Simulation summary

* SrAgTe$_2$ (space group I4/mmm, tetragonal): r2SCAN+rVV10 zz component of the Ag electric-field-gradient tensor in its principal axis system -0.33 ×10²¹ V/m², Ag quadrupolar asymmetry parameter η$_Q$ 0.01, zz component of the Sr electric-field-gradient tensor in its principal axis system 0.41 ×10²¹ V/m², Sr quadrupolar asymmetry parameter η$_Q$ 0.04, magnitude of e²qQ/h at the Sr site 3.05 MHz, position of the highest-frequency peak in the strontium NQR spectrum 0.508 MHz
* La$_2$Ir$_3$PdAs$_4$ (space group P$\bar{4}$m2, tetragonal): r2SCAN meta-GGA zz component of the La electric-field-gradient tensor in its principal axis system 2.25 ×10²¹ V/m², La quadrupolar asymmetry parameter η$_Q$ 0.01, magnitude of e²qQ/h at the La site 11.2 MHz, position of the highest-frequency peak in the lanthanum NQR spectrum 2.40 MHz
* Ga$_3$BN$_4$ (space group Cm, monoclinic): r2SCAN meta-GGA zz component of the B electric-field-gradient tensor in its principal axis system -0.96 ×10²¹ V/m², B quadrupolar asymmetry parameter η$_Q$ 0.48, magnitude of e²qQ/h at the B site 0.943 MHz, position of the highest-frequency peak in the boron NQR spectrum 0.489 MHz
* BaMg4Ge3 (space group P4/mmm): r2SCAN meta-GGA zz component of the Ba electric-field-gradient tensor in its principal axis system 7.18 ×10²¹ V/m², Ba quadrupolar asymmetry parameter η$_Q$ 0.00, magnitude of e²qQ/h at the Ba site 41.0 MHz, position of the highest-frequency peak in the barium NQR spectrum 20.5 MHz, zz component of the Mg electric-field-gradient tensor in its principal axis system 0.24 ×10²¹ V/m², Mg quadrupolar asymmetry parameter η$_Q$ 0.68